Calculated properties

At the a learned potential, harmonic, on a structure that the potential relaxed and DFT didn't level, orthorhombic potassium vanadium oxide K3VO4 [No. 62] shows a lowest Γ-point optical phonon frequency from a machine-learned potential (negative if imaginary) of -14 cm^-1, a highest Γ-point phonon frequency without LO-TO splitting (machine-learning potential) of 872 cm^-1, a lowest cell-doubling zone-boundary phonon frequency (MLIP, imaginary modes shown as negative) of -19 cm^-1, a frequency of the most unstable phonon mode with a machine-learned interatomic potential (negative, or 0 if all modes are stable) of -19 cm^-1 and a maximum phonon frequency (machine-learning potential) of 895 cm^-1. According to a learned potential, harmonic, on a structure that the potential relaxed and DFT didn't, trigonal B6N5H2F5 [No. 143] has a lowest Γ-point optical phonon frequency from a machine-learned potential (negative if imaginary) of -270 cm^-1, a highest Γ-point phonon frequency without LO-TO splitting (machine-learning potential) of 3493 cm^-1, a lowest cell-doubling zone-boundary phonon frequency (MLIP, imaginary modes shown as negative) of -271 cm^-1, a frequency of the most unstable phonon mode with a machine-learned interatomic potential (negative, or 0 if all modes are stable) of -271 cm^-1 and a maximum phonon frequency (machine-learning potential) of 3498 cm^-1. At the a learned potential, harmonic, on a structure that the potential relaxed and DFT didn't level, GdMgOsH6 [F-43m] (element: H) shows a lowest Γ-point optical phonon frequency from a machine-learned potential (negative if imaginary) of 129 cm^-1, a highest Γ-point phonon frequency without LO-TO splitting (machine-learning potential) of 1860 cm^-1, a lowest cell-doubling zone-boundary phonon frequency (MLIP, imaginary modes shown as negative) of 65 cm^-1, a frequency of the most unstable phonon mode with a machine-learned interatomic potential (negative, or 0 if all modes are stable) of 0 cm^-1, a maximum phonon frequency (machine-learning potential) of 1860 cm^-1 and an average vibrational frequency calculated with a machine-learned force field of 744 cm^-1. According to a learned potential, harmonic, on a structure that the potential relaxed and DFT didn't, Mg3CdS4 [Pmn21] has a lowest Γ-point optical phonon frequency from a machine-learned potential (negative if imaginary) of 56 cm^-1, a highest Γ-point phonon frequency without LO-TO splitting (machine-learning potential) of 366 cm^-1, a lowest cell-doubling zone-boundary phonon frequency (MLIP, imaginary modes shown as negative) of 48 cm^-1, a frequency of the most unstable phonon mode with a machine-learned interatomic potential (negative, or 0 if all modes are stable) of 0 cm^-1, a maximum phonon frequency (machine-learning potential) of 431 cm^-1 and an average vibrational frequency calculated with a machine-learned force field of 235 cm^-1. According to a learned potential, harmonic, on a structure that the potential relaxed and DFT didn't, Ba3Hf3GeS10 [P-1] has a lowest Γ-point optical phonon frequency from a machine-learned potential (negative if imaginary) of 26 cm^-1, a highest Γ-point phonon frequency without LO-TO splitting (machine-learning potential) of 448 cm^-1, a lowest cell-doubling zone-boundary phonon frequency (MLIP, imaginary modes shown as negative) of 16 cm^-1, a frequency of the most unstable phonon mode with a machine-learned interatomic potential (negative, or 0 if all modes are stable) of 0 cm^-1, a maximum phonon frequency (machine-learning potential) of 448 cm^-1 and an average vibrational frequency calculated with a machine-learned force field of 172 cm^-1. According to PET-OMat, harmonic (on a structure that the potential relaxed and DFT didn't), double perovskite Ba2CoMoO6 (element: Mo) has a lowest Γ-point optical phonon frequency from a machine-learned potential (negative if imaginary) of 116 cm^-1, a highest Γ-point phonon frequency without LO-TO splitting (machine-learning potential) of 710 cm^-1, a lowest cell-doubling zone-boundary phonon frequency (MLIP, imaginary modes shown as negative) of 73 cm^-1, a frequency of the most unstable phonon mode with a machine-learned interatomic potential (negative, or 0 if all modes are stable) of 0 cm^-1, a maximum phonon frequency (machine-learning potential) of 723 cm^-1 and an average vibrational frequency calculated with a machine-learned force field of 287 cm^-1. At the PET-OMAD, harmonic (on a structure that the potential relaxed and DFT didn't) level, Pb2In2Te3 [R-3m] (element: In) shows a lowest Γ-point optical phonon frequency from a machine-learned potential (negative if imaginary) of 46 cm^-1, a highest Γ-point phonon frequency without LO-TO splitting (machine-learning potential) of 117 cm^-1, a lowest cell-doubling zone-boundary phonon frequency (MLIP, imaginary modes shown as negative) of 24 cm^-1, a frequency of the most unstable phonon mode with a machine-learned interatomic potential (negative, or 0 if all modes are stable) of 0 cm^-1, a maximum phonon frequency (machine-learning potential) of 121 cm^-1 and an average vibrational frequency calculated with a machine-learned force field of 71 cm^-1. According to PET-OMAD, harmonic (on a structure that the potential relaxed and DFT didn't), trigonal RbInP2Se6 [No. 149] (element: Rb) has a lowest Γ-point optical phonon frequency from a machine-learned potential (negative if imaginary) of -47 cm^-1, a highest Γ-point phonon frequency without LO-TO splitting (machine-learning potential) of 446 cm^-1, a lowest cell-doubling zone-boundary phonon frequency (MLIP, imaginary modes shown as negative) of -48 cm^-1, a frequency of the most unstable phonon mode with a machine-learned interatomic potential (negative, or 0 if all modes are stable) of -48 cm^-1 and a maximum phonon frequency (machine-learning potential) of 454 cm^-1. As measured, PtO2 (α, P-3m1) has a highest zone-centre phonon of 560 cm⁻¹ (Eg, highest of Raman-active modes only, Raman scattering). According to PET-MAD, harmonic (on a structure that the potential relaxed and DFT didn't), CaCl2-type PtO2 has a lowest Γ-point optical phonon frequency from a machine-learned potential (negative if imaginary) of 177 cm^-1, a highest Γ-point phonon frequency without LO-TO splitting (machine-learning potential) of 732 cm^-1, a lowest cell-doubling zone-boundary phonon frequency (MLIP, imaginary modes shown as negative) of 98 cm^-1, a frequency of the most unstable phonon mode with a machine-learned interatomic potential (negative, or 0 if all modes are stable) of 0 cm^-1, a maximum phonon frequency (machine-learning potential) of 746 cm^-1 and an average vibrational frequency calculated with a machine-learned force field of 417 cm^-1. According to a learned potential, harmonic, on a structure that the potential relaxed and DFT didn't, trigonal barium hafnium titanium oxide Ba3HfTi2O9 [No. 164] has a lowest Γ-point optical phonon frequency from a machine-learned potential (negative if imaginary) of -134 cm^-1, a highest Γ-point phonon frequency without LO-TO splitting (machine-learning potential) of 804 cm^-1, a lowest cell-doubling zone-boundary phonon frequency (MLIP, imaginary modes shown as negative) of -92 cm^-1, a frequency of the most unstable phonon mode with a machine-learned interatomic potential (negative, or 0 if all modes are stable) of -134 cm^-1 and a maximum phonon frequency (machine-learning potential) of 806 cm^-1. At the a learned potential, harmonic, on a structure that the potential relaxed and DFT didn't level, tetragonal rubidium lanthanum titanium oxide RbLaTiO4 [No. 129] shows a lowest Γ-point optical phonon frequency from a machine-learned potential (negative if imaginary) of 58 cm^-1, a highest Γ-point phonon frequency without LO-TO splitting (machine-learning potential) of 880 cm^-1, a lowest cell-doubling zone-boundary phonon frequency (MLIP, imaginary modes shown as negative) of -15 cm^-1, a frequency of the most unstable phonon mode with a machine-learned interatomic potential (negative, or 0 if all modes are stable) of -15 cm^-1 and a maximum phonon frequency (machine-learning potential) of 885 cm^-1. At the PET-MAD, harmonic (on a structure that the potential relaxed and DFT didn't) level, rhombohedral magnesium zirconium nitride Mg3Zr2N4 [No. 166] shows a lowest Γ-point optical phonon frequency from a machine-learned potential (negative if imaginary) of -82 cm^-1, a highest Γ-point phonon frequency without LO-TO splitting (machine-learning potential) of 744 cm^-1, a lowest cell-doubling zone-boundary phonon frequency (MLIP, imaginary modes shown as negative) of -84 cm^-1, a frequency of the most unstable phonon mode with a machine-learned interatomic potential (negative, or 0 if all modes are stable) of -84 cm^-1 and a maximum phonon frequency (machine-learning potential) of 744 cm^-1.